r²SCAN predicts that NpAgTlS₃ in Cmcm has a Np spin moment magnitude (with SOC) of 2.81 μB.
r2SCAN+rVV10 predicts that UBa₂Na₃Se₆ in C2/m has a U spin moment magnitude (with SOC) of 1.22 μB.
r2SCAN+U predicts that ZrUBa₂O₆ in C2/m has a U spin moment magnitude (with SOC) of 1.56 μB.
r²SCAN gives OsK₃Br₂F₆ in C2/m an Os spin moment magnitude (with SOC) of 1.37 μB.
r²SCAN predicts that Bi₂RuTi₄ in I4/mcm has a Ti spin moment magnitude (with SOC) of 0.42 μB and a total spin magnetization with SOC of 2.05 μB per formula unit.
r²SCAN gives Sc5In2Sb in I4/mcm a Sc spin moment magnitude (with SOC) of 0.30 μB and a total spin magnetization with SOC of 2.36 μB per formula unit.
r2SCAN+rVV10 gives LaY2Sb in Cmcm a La spin moment magnitude (with SOC) of 0.22 μB, an Y spin moment magnitude (with SOC) of 0.27 μB and a total spin magnetization with SOC of 1.87 μB per formula unit.
r2SCAN+rVV10 predicts that EuAu2Cl8 in I422 has a Eu spin moment magnitude (with SOC) of 6.55 μB.
r²SCAN predicts that W₅VTa₆ in Immm has a V spin moment magnitude (with SOC) of 1.55 μB.
r²SCAN gives CmOCl in P4/nmm a magnitude of the Cm spin magnetic moment with spin-orbit coupling of 6.19 μB.
r²SCAN predicts that U2RuGa8 in P4/mmm has a U spin moment magnitude (with SOC) of 2.05 μB and a Ru spin moment magnitude (with SOC) of 0.19 μB.
r²SCAN gives AmRaF₅ in C2/c an Am spin moment magnitude (with SOC) of 5.29 μB.
r2SCAN+rVV10 gives PaSc₂K₃Te₆ in C2/m a Sc spin moment magnitude (with SOC) of 0.17 μB, a Pa spin moment magnitude (with SOC) of 1.14 μB and a total spin magnetization with SOC of 1.79 μB per formula unit.
r2SCAN+U gives Mo₂CoSb₂O₁₀ in C2/c a Co spin moment magnitude (with SOC) of 2.60 μB and a total spin magnetization with SOC of 3.00 μB per formula unit.
r²SCAN predicts that Pt₄FeY₂Si₃ in P4̄m2 has a Fe spin moment magnitude (with SOC) of 3.04 μB.
r2SCAN+rVV10 predicts that V₂TaSe₄S₂ in P3m1 has a Ta spin moment magnitude (with SOC) of 0.27 μB, a V spin moment magnitude (with SOC) of 1.04 μB and a total spin magnetization with SOC of 0.61 μB per formula unit.